Ga(CO3)F (space group No. 62)
functional: PET-MAD, harmonic, at constant volume, on a structure that the potential relaxed and DFT didn't
MLIP harmonic C_V(298 K): 95.4 J/(mol K)

Mn3FePd12 (space group No. 123)
functional: r2SCAN
E_above_hull: 3 meV per atom
energy of cohesion: 4.28 eV per atom
DOS at the Fermi level: 0.76 per eV per atom
band-structure Sommerfeld coefficient γ_band: 28.5 mJ/(mol K²)
ρ: 10.56 g/cc

trititanium aluminide (Ti3Al) (space group No. 194)
functional: PET-OMat, harmonic, at constant volume, on a structure that the potential relaxed and DFT didn't
MLIP harmonic C_V(298 K): 90.8 J/(mol K)

CaCuP (space group P63/mmc), temperature: melting, phases: both
functional: ab initio molecular dynamics (r2SCAN, at a learned potential's melting point)
ΔH_fus (AIMD): 96.3 kJ/mol
ΔV_fus/V_solid (AIMD): 15.6 %
density ρ in the molten state at the predicted melting temperature (ab initio MD): 3.17 g/cc
average atomic diffusion coefficient in the melt at the calculated melting point (AIMD): 3.5 10⁻⁵ cm²/s
liquid-phase Fermi-level DOS from first-principles molecular dynamics at the computed melting point: 0.21 per eV and atom
V_solid at the calculated melting point T_m (ab initio MD): 20.30 Å³ per atom

SrGeP (space group No. 129)
functional: r2SCAN+rVV10
E_above_hull: 99 meV per atom
energy of cohesion: 3.96 eV per atom
DOS at the Fermi level: 0.30 per eV per atom
band-structure Sommerfeld coefficient γ_band: 2.13 mJ/(mol K²)
ρ: 4.08 g/cc

Y3MnAu5 (space group No. 148)
functional: r2SCAN
vibrational contribution to the entropy at 50 K: 83.7 J/(mol K)
vibrational contribution to the entropy at 100 K: 192.6 J/(mol K)
vibrational contribution to the entropy at 200 K: 333.0 J/(mol K)
vibrational contribution to the entropy at 298 K: 419.4 J/(mol K)
vibrational contribution to the entropy at 600 K: 574.2 J/(mol K)
vibrational contribution to the entropy at 1000 K: 688.5 J/(mol K)

MgAu2 (space group No. 63)
functional: r2SCAN
E_above_hull: 4 meV per atom
energy of cohesion: 3.33 eV per atom
DOS at the Fermi level: 0.25 per eV per atom
band-structure Sommerfeld coefficient γ_band: 1.77 mJ/(mol K²)
ρ: 13.32 g/cc
formation energy with SOC: -0.483 eV per atom

ordered CoNiGe0.5Si0.5 (space group No. 99), with the lattice vectors of Pd2Ni2GeSi
functional: PBEsol+DMFT
coefficient of the T-linear term in the electronic heat capacity: 28.374 mJ/(mol K²)

TaRhP (space group No. 189)
functional: PBEsol+DMFT
coefficient of the T-linear term in the electronic heat capacity: 2.760 mJ/(mol K²)

CrPdNi6 (space group No. 123)
functional: PBEsol+DMFT
coefficient of the T-linear term in the electronic heat capacity: 49.264 mJ/(mol K²)

Ca2MgFe(CO3)4 (space group No. 2)
functional: r2SCAN+U
vibrational contribution to the entropy at 50 K: 18 J/(mol K)
vibrational contribution to the entropy at 100 K: 80 J/(mol K)
vibrational contribution to the entropy at 200 K: 216 J/(mol K)
vibrational contribution to the entropy at 298 K: 328 J/(mol K)
vibrational contribution to the entropy at 600 K: 582 J/(mol K)
vibrational contribution to the entropy at 1000 K: 806 J/(mol K)

PdBi with 3/10 of the Pd sublattice occupied by Co
functional: r2SCAN
remark: it fails the test of stability
relative volume change upon formation from the pure elements: -13.1 %
enthalpy of formation: -0.113 eV/atom
E_hull (compound itself excluded from the hull): 0.101 eV/atom